First-principles data

compound & space group & theory & result \\
\hline
tetragonal ZrNi2ZnAl4 & I4/mmm, No. 139 & r2SCAN & unit cell volume 230.1 Å³; number of atoms in the cell 16 \\
monoclinic vanadium diphosphide & C2/m, No. 12 & BEEF-vdW & unit cell volume 164.1 Å³; number of formula units Z 4 \\
rhombohedral Ru8GeSi7 & R3, No. 146 & SevenNet-l3i5 (machine-learned potential) & cell volume V (hexagonal axes) 649.6 Å³; number of formula units Z 3; volume per atom 13.53 Å³ \\
rhombohedral BaSbO3 & R-3, No. 148 & r2SCAN+rVV10 & unit cell volume (hexagonal axes) 454.8 Å³; number of atoms in the cell 30; volume per atom 15.16 Å³ \\
MgCoIO6 & P312 & r2SCAN & unit cell volume (9 atoms) 94.68 Å³ \\
monoclinic TiPd2PtSi3Ge & Pm, No. 6 & PET-OMAD-S (machine-learned potential) & unit cell volume (8 atoms) 121.0 Å³; volume per atom 15.13 Å³ \\
rhombohedral Cs8Pb7CdO12 & R3, No. 146 & HSE06 & unit cell volume (hexagonal axes) 2339 Å³; number of atoms in the cell 84 \\
cubic cesium astatide & Pm-3m, No. 221 & HSE06 & volume of the conventional unit cell (Z = 1) 106.5 Å³ \\
ZrGaAl2 & I4/mmm & r2SCAN & volume of the conventional unit cell (Z = 2) 139.6 Å³ \\
tetragonal Li13Mn4(PO4)3P4 & I-42m, No. 121 & HSE06 & unit cell volume (72 atoms) 884.2 Å³ \\
tetragonal Ag4TeO5 & I4/m, No. 87 & SG4 & unit-cell volume 268.3 Å³; number of formula units Z 2 \\
monoclinic ThSb3N & P21/m, No. 11 & r2SCAN+rVV10 & volume of the unit cell 535.6 Å³; number of formula units Z 4 \\
tetragonal W3Mo & P4/mmm, No. 123 & TM & cell volume 63.26 Å³; number of formula units Z 1 \\
orthorhombic AgInGa & Ima2, No. 46 & PET-OMAD-S (machine-learned potential) & conventional cell volume (12 atoms) 236.4 Å³; volume per atom 19.70 Å³ \\
trigonal CsNaSn2P2 & P-3m1, No. 164 & optB88-vdW & cell volume 177.8 Å³; number of atoms in the cell 6 \\
rhombohedral AgScBr4 & R-3m, No. 166 & PBE+D3(BJ) & unit cell volume (hexagonal axes) 459.9 Å³; number of atoms in the cell 18 \\